With DFT-r2SCAN, we obtain for Sc2Rh2Zn15 (R-3m) an E_above_hull of 74 meV/atom, a cohesive energy of 2.45 eV atom⁻¹, a DOS(EF) of 0.25 per eV per atom, an unrenormalized Sommerfeld coefficient γ0 of 11.4 mJ/(mol K²) and a ρ of 7.50 g/cm^3. Calculations on BaSrAg2In2 (P-3m1) with DFT-r2SCAN yield an E_above_hull of 79 meV/atom, a cohesive energy of 2.79 eV atom⁻¹, a DOS(EF) of 0.66 per eV per atom, an unrenormalized Sommerfeld coefficient γ0 of 9.36 mJ/(mol K²) and a ρ of 6.06 g/cm^3. With DFT-r2SCAN, we obtain for HoFe2Ge2 (I4/mmm) an E_above_hull of 0.0 meV/atom, a DOS(EF) of 0.31 per eV per atom, an unrenormalized Sommerfeld coefficient γ0 of 3.70 mJ/(mol K²), a ρ of 8.49 g/cm^3 and a net magnetic moment excluding 4f moments of 5.27 μB per formula unit. With DFT-r2SCAN, we obtain for SrLa2Ga6 (P6/mmm) an E_above_hull of 10 meV/atom, a cohesive energy of 3.70 eV atom⁻¹, a DOS(EF) of 0.47 per eV per atom, an unrenormalized Sommerfeld coefficient γ0 of 9.90 mJ/(mol K²) and a ρ of 5.93 g/cm^3. With DFT-r2SCAN, we obtain for Y5Au2Si2 (Cmce) an E_above_hull of 34 meV/atom, a cohesive energy of 4.93 eV atom⁻¹, a DOS(EF) of 0.71 per eV per atom, an unrenormalized Sommerfeld coefficient γ0 of 15.12 mJ/(mol K²), a ρ of 6.83 g/cm^3 and a formation energy per atom including spin-orbit coupling of -0.857 eV atom⁻¹. With DFT-r2SCAN, we obtain for ScAuP2 (P4/nmm) an E_above_hull of 311 meV/atom, a cohesive energy of 4.17 eV atom⁻¹, a DOS(EF) of 0.31 per eV per atom, an unrenormalized Sommerfeld coefficient γ0 of 2.92 mJ/(mol K²), a ρ of 7.37 g/cm^3 and a formation energy per atom including spin-orbit coupling of -0.621 eV atom⁻¹. Calculations on NbMo2Ge6 (C222) with DFT-r2SCAN yield an E_above_hull of 70 meV/atom, a cohesive energy of 4.69 eV atom⁻¹, a DOS(EF) of 0.39 per eV per atom, an unrenormalized Sommerfeld coefficient γ0 of 8.28 mJ/(mol K²) and a ρ of 8.63 g/cm^3. Calculations on YGaAl4 (Immm) with DFT-r2SCAN yield an E_above_hull of 137 meV/atom, a cohesive energy of 3.77 eV atom⁻¹, a DOS(EF) of 0.37 per eV per atom, an unrenormalized Sommerfeld coefficient γ0 of 5.28 mJ/(mol K²) and a ρ of 3.90 g/cm^3. With DFT-r2SCAN, we obtain for TiV2Mn (Immm) an E_above_hull of 54 meV/atom, a cohesive energy of 4.38 eV atom⁻¹, a DOS(EF) of 1.00 per eV per atom, an unrenormalized Sommerfeld coefficient γ0 of 9.44 mJ/(mol K²) and a ρ of 6.45 g/cm^3. Calculations on Ba6Au3N2 (I4/mmm) with DFT-r2SCAN yield an E_above_hull of 87 meV/atom, a cohesive energy of 3.55 eV atom⁻¹, a DOS(EF) of 0.58 per eV per atom, an unrenormalized Sommerfeld coefficient γ0 of 15.1 mJ/(mol K²), a ρ of 6.47 g/cm^3 and a formation energy per atom including spin-orbit coupling of -0.620 eV atom⁻¹. Calculations on LiMgCdF6 (P42nm) with DFT-r2SCAN yield an E_above_hull of 90 meV/atom, a cohesive energy of 3.80 eV atom⁻¹, a DOS(EF) of 0.62 per eV per atom, an unrenormalized Sommerfeld coefficient γ0 of 13.23 mJ/(mol K²) and a ρ of 4.01 g/cm^3. With DFT-r2SCAN, we obtain for RhPdCu (Pmmn) an E_above_hull of 87 meV/atom, a cohesive energy of 4.47 eV atom⁻¹, a DOS(EF) of 0.90 per eV per atom, an unrenormalized Sommerfeld coefficient γ0 of 6.39 mJ/(mol K²) and a ρ of 11.21 g/cm^3. With DFT-r2SCAN, we obtain for α-molybdenum digermanide (MoGe2) an E_above_hull of 0.0 meV/atom, a cohesive energy of 4.61 eV atom⁻¹, a DOS(EF) of 0.10 per eV per atom, an unrenormalized Sommerfeld coefficient γ0 of 0.69 mJ/(mol K²) and a ρ of 8.50 g/cm^3. Experiment gives MoGe2 (β, MoSi2 type, I4/mmm) a density of 8.91 g/cm³ (calculated from X-ray cell). Calculations on Ti4GeC2 (Cmcm) with DFT-r2SCAN yield an E_above_hull of 32 meV/atom, a cohesive energy of 6.29 eV atom⁻¹, a DOS(EF) of 0.44 per eV per atom, an unrenormalized Sommerfeld coefficient γ0 of 7.35 mJ/(mol K²) and a ρ of 5.30 g/cm^3. Calculations on Sm2Ru3Ge5 (Ibam) with DFT-r2SCAN yield an E_above_hull of 0.0 meV/atom, a DOS(EF) of 0.15 per eV per atom, an unrenormalized Sommerfeld coefficient γ0 of 3.5 mJ/(mol K²) and a ρ of 8.99 g/cm^3. With DFT-r2SCAN, we obtain for Ti2AgZn3 (P4/mmm) an E_above_hull of 42 meV/atom, a cohesive energy of 2.97 eV atom⁻¹, a DOS(EF) of 0.43 per eV per atom, an unrenormalized Sommerfeld coefficient γ0 of 6.12 mJ/(mol K²) and a ρ of 7.16 g/cm^3.